Simulation summary

At the r2SCAN+rVV10 level, MnPd2O6 in P-31m shows a S_vib(50 K) of 7.2 J/(mol K), a S_vib(100 K) of 26.1 J/(mol K), a S_vib(200 K) of 76.5 J/(mol K), a S_vib(298 K) of 130.5 J/(mol K), a S_vib(600 K) of 259.2 J/(mol K) and a S_vib(1000 K) of 367.2 J/(mol K). At the r2SCAN level, TiV2O7 in Pa-3 shows a S_vib(50 K) of 21 J/(mol K), a S_vib(100 K) of 59 J/(mol K), a S_vib(200 K) of 139 J/(mol K), a S_vib(298 K) of 205 J/(mol K), a S_vib(600 K) of 350 J/(mol K) and a S_vib(1000 K) of 469 J/(mol K). At the r2SCAN level, Li5Pt2H9 in I4/mcm shows a S_vib(50 K) of 26 J/(mol K), a S_vib(100 K) of 74 J/(mol K), a S_vib(200 K) of 166 J/(mol K), a S_vib(298 K) of 246 J/(mol K), a S_vib(600 K) of 435 J/(mol K) and a S_vib(1000 K) of 603 J/(mol K). At the r2SCAN+rVV10 level, Ba2MgSe3 in Pnma, No. 62 shows a S_vib(50 K) of 36.6 J/(mol K), a S_vib(100 K) of 99.0 J/(mol K), a S_vib(200 K) of 186.0 J/(mol K), a S_vib(298 K) of 241.8 J/(mol K), a S_vib(600 K) of 344.4 J/(mol K) and a S_vib(1000 K) of 420.0 J/(mol K). According to r2SCAN+rVV10, TlF in Pbcm, No. 57 has a S_vib(50 K) of 20.6 J/(mol K), a S_vib(100 K) of 42.2 J/(mol K), a S_vib(200 K) of 71.6 J/(mol K), a S_vib(298 K) of 90.6 J/(mol K), a S_vib(600 K) of 124.6 J/(mol K) and a S_vib(1000 K) of 150.0 J/(mol K). Experiment gives it a standard entropy of 95.7 J/(mol K) (rhomb, 298 K). At the r2SCAN level, Y2GeO5 in Pnma, No. 62 shows a S_vib(50 K) of 6.4 J/(mol K), a S_vib(100 K) of 31.2 J/(mol K), a S_vib(200 K) of 92.8 J/(mol K), a S_vib(298 K) of 148.0 J/(mol K), a S_vib(600 K) of 267.2 J/(mol K) and a S_vib(1000 K) of 364.0 J/(mol K). At the r2SCAN level, Ba7Cl2F12 in P-6, No. 174 shows a S_vib(50 K) of 76 J/(mol K), a S_vib(100 K) of 237 J/(mol K), a S_vib(200 K) of 512 J/(mol K), a S_vib(298 K) of 701 J/(mol K), a S_vib(600 K) of 1054 J/(mol K) and a S_vib(1000 K) of 1319 J/(mol K). According to r2SCAN+U, LaCr3(BO3)4 in R32 has a S_vib(50 K) of 12 J/(mol K), a S_vib(100 K) of 54 J/(mol K), a S_vib(200 K) of 166 J/(mol K), a S_vib(298 K) of 274 J/(mol K), a S_vib(600 K) of 530 J/(mol K) and a S_vib(1000 K) of 758 J/(mol K). At the r2SCAN+U level, CaVF5 in C2/c shows a S_vib(50 K) of 14.0 J/(mol K), a S_vib(100 K) of 47.6 J/(mol K), a S_vib(200 K) of 116.2 J/(mol K), a S_vib(298 K) of 170.1 J/(mol K), a S_vib(600 K) of 280.0 J/(mol K) and a S_vib(1000 K) of 366.8 J/(mol K). At the r2SCAN+rVV10 level, BaZnS2 in Pnma, No. 62 shows a S_vib(50 K) of 18.8 J/(mol K), a S_vib(100 K) of 53.2 J/(mol K), a S_vib(200 K) of 106.4 J/(mol K), a S_vib(298 K) of 142.4 J/(mol K), a S_vib(600 K) of 209.6 J/(mol K) and a S_vib(1000 K) of 260.0 J/(mol K). According to r2SCAN, orthorhombic CaBi2Ta2O9 has a S_vib(50 K) of 31 J/(mol K), a S_vib(100 K) of 94 J/(mol K), a S_vib(200 K) of 218 J/(mol K), a S_vib(298 K) of 321 J/(mol K), a S_vib(600 K) of 535 J/(mol K) and a S_vib(1000 K) of 706 J/(mol K). According to r2SCAN, 3R beta-CuSCN in R3m, No. 160 has a S_vib(50 K) of 12.8 J/(mol K), a S_vib(100 K) of 35.6 J/(mol K), a S_vib(200 K) of 74.4 J/(mol K), a S_vib(298 K) of 103.6 J/(mol K), a S_vib(600 K) of 162.0 J/(mol K) and a S_vib(1000 K) of 208.4 J/(mol K). At the r2SCAN+rVV10 level, α-GeS shows a S_vib(50 K) of 7.8 J/(mol K), a S_vib(100 K) of 22.8 J/(mol K), a S_vib(200 K) of 48.0 J/(mol K), a S_vib(298 K) of 65.8 J/(mol K), a S_vib(600 K) of 99.2 J/(mol K) and a S_vib(1000 K) of 124.4 J/(mol K). Experiment gives GeS (Pnma) a standard entropy of 71 J/(mol K) (orthorhombic). At the r2SCAN level, CuBS2 in I-42d, No. 122 shows a S_vib(50 K) of 5.2 J/(mol K), a S_vib(100 K) of 20.4 J/(mol K), a S_vib(200 K) of 53.2 J/(mol K), a S_vib(298 K) of 81.6 J/(mol K), a S_vib(600 K) of 142.0 J/(mol K) and a S_vib(1000 K) of 190.8 J/(mol K). According to r2SCAN+U, MgCoCr4O8 in I-4m2, No. 119 has a S_vib(50 K) of 6 J/(mol K), a S_vib(100 K) of 31 J/(mol K), a S_vib(200 K) of 113 J/(mol K), a S_vib(298 K) of 200 J/(mol K), a S_vib(600 K) of 403 J/(mol K) and a S_vib(1000 K) of 571 J/(mol K). At the r2SCAN level, Cr2As in P4/nmm, No. 129 shows a S_vib(50 K) of 7.5 J/(mol K), a S_vib(100 K) of 30.0 J/(mol K), a S_vib(200 K) of 69.6 J/(mol K), a S_vib(298 K) of 96.9 J/(mol K), a S_vib(600 K) of 147.6 J/(mol K) and a S_vib(1000 K) of 185.4 J/(mol K). According to r2SCAN, Ba2GeSi3O10 in P2_1, No. 4 has a S_vib(50 K) of 34 J/(mol K), a S_vib(100 K) of 98 J/(mol K), a S_vib(200 K) of 218 J/(mol K), a S_vib(298 K) of 317 J/(mol K), a S_vib(600 K) of 536 J/(mol K) and a S_vib(1000 K) of 723 J/(mol K). According to r2SCAN, LaRhP in I4_1md, No. 109 has a S_vib(50 K) of 13.5 J/(mol K), a S_vib(100 K) of 40.5 J/(mol K), a S_vib(200 K) of 81.6 J/(mol K), a S_vib(298 K) of 108.9 J/(mol K), a S_vib(600 K) of 159.3 J/(mol K) and a S_vib(1000 K) of 197.4 J/(mol K). At the r2SCAN level, hexagonal Cs2NaGaF6 shows a S_vib(50 K) of 40 J/(mol K), a S_vib(100 K) of 108 J/(mol K), a S_vib(200 K) of 223 J/(mol K), a S_vib(298 K) of 307 J/(mol K), a S_vib(600 K) of 470 J/(mol K) and a S_vib(1000 K) of 595 J/(mol K). At the r2SCAN level, RbK2Zn2F7 in I4/mmm shows a S_vib(50 K) of 29 J/(mol K), a S_vib(100 K) of 108 J/(mol K), a S_vib(200 K) of 252 J/(mol K), a S_vib(298 K) of 356 J/(mol K), a S_vib(600 K) of 554 J/(mol K) and a S_vib(1000 K) of 706 J/(mol K). According to r2SCAN+rVV10, Ge2Te3 in P-31m, No. 162 has a S_vib(50 K) of 41.5 J/(mol K), a S_vib(100 K) of 98.5 J/(mol K), a S_vib(200 K) of 174.0 J/(mol K), a S_vib(298 K) of 221.5 J/(mol K), a S_vib(600 K) of 307.0 J/(mol K) and a S_vib(1000 K) of 370.5 J/(mol K). At the r2SCAN level, InVO4 in Pnc2, No. 30 shows a S_vib(50 K) of 6.0 J/(mol K), a S_vib(100 K) of 25.2 J/(mol K), a S_vib(200 K) of 69.6 J/(mol K), a S_vib(298 K) of 109.2 J/(mol K), a S_vib(600 K) of 196.8 J/(mol K) and a S_vib(1000 K) of 268.8 J/(mol K). At the r2SCAN+U level, Mg2NiTa2O8 in C2/c, No. 15 shows a S_vib(50 K) of 12 J/(mol K), a S_vib(100 K) of 49 J/(mol K), a S_vib(200 K) of 142 J/(mol K), a S_vib(298 K) of 228 J/(mol K), a S_vib(600 K) of 419 J/(mol K) and a S_vib(1000 K) of 576 J/(mol K). At the r2SCAN+U+rVV10 level, CsMnCl3 in R-3m, No. 166 shows a S_vib(50 K) of 34.0 J/(mol K), a S_vib(100 K) of 85.0 J/(mol K), a S_vib(200 K) of 157.0 J/(mol K), a S_vib(298 K) of 204.0 J/(mol K), a S_vib(600 K) of 289.0 J/(mol K) and a S_vib(1000 K) of 352.5 J/(mol K). According to r2SCAN+rVV10, In2SbP in I-42d, No. 122 has a S_vib(50 K) of 26.0 J/(mol K), a S_vib(100 K) of 61.2 J/(mol K), a S_vib(200 K) of 114.8 J/(mol K), a S_vib(298 K) of 150.8 J/(mol K), a S_vib(600 K) of 218.4 J/(mol K) and a S_vib(1000 K) of 268.8 J/(mol K). At the r2SCAN+rVV10 level, PbBi2Po2S2 in R-3m shows a S_vib(50 K) of 75.6 J/(mol K), a S_vib(100 K) of 162.4 J/(mol K), a S_vib(200 K) of 271.6 J/(mol K), a S_vib(298 K) of 338.8 J/(mol K), a S_vib(600 K) of 459.9 J/(mol K) and a S_vib(1000 K) of 548.8 J/(mol K). According to r2SCAN, RhTaO4 in I4_1md, No. 109 has a S_vib(50 K) of 6.0 J/(mol K), a S_vib(100 K) of 24.0 J/(mol K), a S_vib(200 K) of 67.2 J/(mol K), a S_vib(298 K) of 106.2 J/(mol K), a S_vib(600 K) of 193.8 J/(mol K) and a S_vib(1000 K) of 265.8 J/(mol K). According to r2SCAN+U, KV(SO4)2 in C2/m, No. 12 has a S_vib(50 K) of 22 J/(mol K), a S_vib(100 K) of 67 J/(mol K), a S_vib(200 K) of 152 J/(mol K), a S_vib(298 K) of 222 J/(mol K), a S_vib(600 K) of 383 J/(mol K) and a S_vib(1000 K) of 521 J/(mol K). At the r2SCAN level, SrBi2O4 in I4_1, No. 80 shows a S_vib(50 K) of 32.9 J/(mol K), a S_vib(100 K) of 80.5 J/(mol K), a S_vib(200 K) of 156.8 J/(mol K), a S_vib(298 K) of 213.5 J/(mol K), a S_vib(600 K) of 326.2 J/(mol K) and a S_vib(1000 K) of 413.0 J/(mol K). Experiment gives SrBi2O4 (C2/m) a standard entropy of 206.1 J/(mol K) (298.15 K, low-temperature heat capacity). At the r2SCAN+rVV10 level, Sn2SeS in Pmn2_1, No. 31 shows a S_vib(50 K) of 29.6 J/(mol K), a S_vib(100 K) of 70.8 J/(mol K), a S_vib(200 K) of 129.2 J/(mol K), a S_vib(298 K) of 166.8 J/(mol K), a S_vib(600 K) of 235.2 J/(mol K) and a S_vib(1000 K) of 285.6 J/(mol K). At the r2SCAN level, Heusler Co2ZrSn shows a S_vib(50 K) of 7.6 J/(mol K), a S_vib(100 K) of 36.0 J/(mol K), a S_vib(200 K) of 88.8 J/(mol K), a S_vib(298 K) of 124.8 J/(mol K), a S_vib(600 K) of 192.4 J/(mol K) and a S_vib(1000 K) of 242.8 J/(mol K). According to r2SCAN, SrCu2Ga in R-3m, No. 166 has a S_vib(50 K) of 21.2 J/(mol K), a S_vib(100 K) of 61.2 J/(mol K), a S_vib(200 K) of 119.2 J/(mol K), a S_vib(298 K) of 156.8 J/(mol K), a S_vib(600 K) of 225.2 J/(mol K) and a S_vib(1000 K) of 275.6 J/(mol K).